Calculated properties

| crystal | symmetry | functional | result |
|---|---|---|---|
| LiSr$_7$GdMg$_7$O$_{16}$ | Pm | r2SCAN | cell volume V (Z = 1) 417.6 Å³ |
| Y$_2$MgAg$_2$ | P4/mbm | r2SCAN | cell volume V (10 atoms) 243.3 Å³ |
| TiN | R3m | PBEsol | cell volume V (hexagonal axes) 112.9 Å³; number of atoms in the cell 12 |
| cubic GaAs | - | PBEsol | cell volume V 184.3 Å³; number of atoms in the cell 8; volume per atom 23.03 Å³ |
| AlB$_2$ | P6/mmm | r2SCAN | cell volume V 25.31 Å³; number of atoms in the cell 3 |
| CaSiO$_3$ | C2/m | r2SCAN | cell volume V (Z = 12) 727.2 Å³ |
| LuFeB$_2$ | Pnma | r2SCAN | cell volume V 177.4 Å³; number of formula units Z 4; volume per atom 11.09 Å³ |
| CaRuSn | P4/nmm | r2SCAN | cell volume V (Z = 2) 142.3 Å³; volume per atom 23.72 Å³ |
| ScZn$_3$AlO$_6$ | R3m | PBEsol | cell volume V (hexagonal axes, Z = 3) 367.3 Å³; volume per atom 11.13 Å³ |
| Pt$_2$Bi$_3$P | P2$_1$ | PBEsol | cell volume V (Z = 2) 273.0 Å³ |
| In$_5$SnSb$_3$Te | P1 | PBEsol | cell volume V (10 atoms) 351.3 Å³ |
| fcc Rh | - | PET-OMAD-S (machine-learned potential) | cell volume V 53.91 Å³; number of atoms in the cell 4 |
| Tl$_2$Ba$_3$Se$_4$ | P-3m1 | r2SCAN+rVV10 | cell volume V (Z = 1) 310.6 Å³ |
| CaZn7O12 | Im-3 | WC | cell volume V (40 atoms) 408.1 Å³; volume per atom 10.20 Å³ |